DFT results

formula & space group & functional & result \\
\hline
orthorhombic Yb$_{2}$Cu$_{2}$Al & Immm, orthorhombic & r2SCAN meta-GGA & cell volume 196.6 Å³; number of atoms in the cell 10 \\
cubic ScZr$_{3}$S & Pm$\bar{3}$m, cubic & DFT (PBEsol) & cell volume (5 atoms) 112.4 Å³ \\
CaC2-type CeC$_{2}$ & - & BEEF-vdW & cell volume (6 atoms) 94.74 Å³; volume per atom 15.79 Å³ \\
cubic Rb$_{2}$HgMnCl$_{6}$ & Fm$\bar{3}$m, cubic & r2SCAN+U & cell volume 1108 Å³; number of formula units Z 4 \\
tetragonal SrPbWMoO$_{8}$ & I$\bar{4}$, tetragonal & BEEF-vdW & cell volume 377.4 Å³; number of formula units Z 2; volume per atom 15.72 Å³ \\
monoclinic SnHfSi$_{2}$O$_{8}$ & P2/m, monoclinic & SOGGA & cell volume (Z = 1) 119.8 Å³; volume per atom 9.981 Å³ \\
orthorhombic NaGaBr$_{4}$ & Cmcm, orthorhombic & PET-OMAD-S+D3(BJ) (machine-learned potential) & cell volume (Z = 4) 724.0 Å³ \\
orthorhombic Al$_{3}$PAsSb & Imm2, orthorhombic & PET-MAD-S 1.6+D3(BJ) (machine-learned potential) & cell volume 285.2 Å³; number of formula units Z 2 \\
Li2RaTiSe4 & I-42m & DFT (PBEsol) & cell volume 419.5 Å³; number of atoms in the cell 16 \\
monoclinic Cs$_{2}$Tl$_{3}$Br$_{5}$ & C2/m, monoclinic & r2SCAN meta-GGA & cell volume (Z = 2) 842.3 Å³ \\
trigonal Sn$_{4}$TiS$_{4}$Se$_{6}$ & P3m1, trigonal & rVV10 & cell volume (Z = 1) 373.4 Å³; volume per atom 24.90 Å³ \\
matlockite-type EuIF & - & r2SCAN+rVV10 & cell volume 154.6 Å³; number of atoms in the cell 6; volume per atom 25.76 Å³ \\